Computed values

With r²SCAN, we obtain for Pd5Cu4Au in P4/mmm a density of states at the Fermi level with spin-orbit coupling of 0.59 per eV per atom. With r²SCAN, we obtain for Sc4GaTeSe2 in P2/m a density of states at the Fermi level with spin-orbit coupling of 0.43 per eV per atom. With r²SCAN, we obtain for Ba2Pt4Zn3Ga in P-4m2 a density of states at the Fermi level with spin-orbit coupling of 0.41 per eV per atom. With r2SCAN+rVV10, we obtain for RbLiTiTe3 in P21/m a density of states at the Fermi level with spin-orbit coupling of 0.04 per eV per atom. With r²SCAN, we obtain for Pd3Au4Zn in C2/m a density of states at the Fermi level with spin-orbit coupling of 0.37 per eV per atom. With r²SCAN, we obtain for CaAuSb in P63/mmc a density of states at the Fermi level with spin-orbit coupling of 0.03 per eV per atom. Calculations on Ag5SbSe5 in C2/m with r²SCAN yield a density of states at the Fermi level with spin-orbit coupling of 0.37 per eV per atom. Calculations on YHfZn2 in P4/mmm with r²SCAN yield a density of states at the Fermi level with spin-orbit coupling of 0.66 per eV per atom and a cohesive energy per atom with spin-orbit coupling (SOC) of 3.54 eV per atom.